Calculated properties

r²SCAN+rVV10 run on a-Se0.43Ge0.4As0.17 (remark: a learned potential made the glass) finished: vibrational entropy at 300 K = 4.69 k_B per atom, zero-point energy = 27.7 meV/atom
r²SCAN run on Ga3Cu2Y (space group P6/mmm, hexagonal) finished: energy above hull = 48 meV/atom, cohesive energy = 3.83 eV/atom, states at Fermi level = 0.25 per eV per atom, unenhanced Sommerfeld coefficient = 3.54 mJ/(mol K²), density = 7.29 g/cm³
r²SCAN run on Al3Zn3Mg (space group P6_3/m, hexagonal) finished: energy above hull = 108 meV/atom, cohesive energy = 2.38 eV/atom, states at Fermi level = 0.37 per eV per atom, unenhanced Sommerfeld coefficient = 6.16 mJ/(mol K²), density = 4.43 g/cm³
r²SCAN run on WMn2B4 (space group Immm) finished: isochoric heat capacity (50 K) = 9.8 J/(mol K), isochoric heat capacity (100 K) = 39.2 J/(mol K), isochoric heat capacity (200 K) = 87.5 J/(mol K), isochoric heat capacity (298 K) = 119.0 J/(mol K), isochoric heat capacity (600 K) = 156.1 J/(mol K), isochoric heat capacity (1000 K) = 167.3 J/(mol K)
PBEsol+DMFT run on Fe2Ca2Ge2N (space group C2/m, monoclinic) finished: electronic heat capacity coefficient γ = 10.255 mJ/(mol K²)
r²SCAN run on Al8Fe4La (space group I4/mmm, tetragonal) finished: vibrational entropy (50 K) = 13 J/(mol K), vibrational entropy (100 K) = 72 J/(mol K), vibrational entropy (200 K) = 212 J/(mol K), vibrational entropy (298 K) = 321 J/(mol K), vibrational entropy (600 K) = 534 J/(mol K), vibrational entropy (1000 K) = 697 J/(mol K)
r²SCAN run on Nb2Zr (space group P6_3/mmc, hexagonal) finished: energy above hull = 26 meV/atom, cohesive energy = 6.16 eV/atom, states at Fermi level = 1.36 per eV per atom, unenhanced Sommerfeld coefficient = 9.63 mJ/(mol K²), density = 7.65 g/cm³
r²SCAN+DMFT at 600 K with a fixed double counting run on AlFe16Ti8Si7 (space group Fm-3m, cubic), double counting: fixed, bands: r2scan, kelvin: 600 finished: magnetic ions' share of the states at the poorer edge of the gap by DMFT, taken as 0 if there is no gap or a wide band sets it = 0.00 %, electronic heat capacity coefficient by DMFT = 29 mJ/(mol K²)